Computed values

r2SCAN with HSE06 band edges gives a Ti self-interstitial in titanium pyroarsenate (TiAs2O7) (space group No. 15) (remark: further charges may be stable) a number of unpaired electrons (q = +4) of 0.00, a number of unpaired electrons (q = +3) of 1 and a number of unpaired electrons (q = +2) of 0.00. r2SCAN with HSE06 band edges predicts that Mo on As's site in AgCu2AsS4 (space group I-42m) has a number of unpaired electrons (q = +1) of 0.00, a number of unpaired electrons (q = 0) of 1 and a number of unpaired electrons (q = -1) of 2. r2SCAN with HSE06 band edges predicts that N substituting for Se in Mg2 Se4 Si1 (space group No. 62) (on the 4c site with fractional coordinates (0.07, 0.25, 0.74)) (remark: further charges may be stable) has a number of unpaired electrons (q = 0) of 1 and a number of unpaired electrons (q = -1) of 0.00. r2SCAN+rVV10 with HSE06 band edges predicts that N substituting for Te in Ge1 Nb2 Te4 (space group No. 14) (on the 4e position, fractional coordinates 0.37, 0.74, 0.12) has a number of unpaired electrons (q = 0) of 1 and a number of unpaired electrons (q = -1) of 0.00. r2SCAN+rVV10 with HSE06 band edges predicts that Nb on Sn's site in 1T-SnSe2 (space group P-3m1) has a number of unpaired electrons (q = +1) of 0.00 and a number of unpaired electrons (q = 0) of 1. r2SCAN+rVV10 with HSE06 band edges gives a Cs-on-Na antisite defect in Cs1 Na1 Te1 (space group No. 129) a number of unpaired electrons (q = +1) of 1 and a number of unpaired electrons (q = 0) of 0.00. r2SCAN with HSE06 band edges gives interstitial Ca in Ca4Ta2O9 (space group P21/c) (remark: further charges may be stable) a number of unpaired electrons (q = +2) of 0.00 and a number of unpaired electrons (q = +1) of 1. r2SCAN with HSE06 band edges gives In on Zn's site in La3ZnAlS7 (space group P63) (remark: further charges may be stable) a number of unpaired electrons (q = +1) of 0.00, a number of unpaired electrons (q = 0) of 1 and a number of unpaired electrons (q = -1) of 0.00.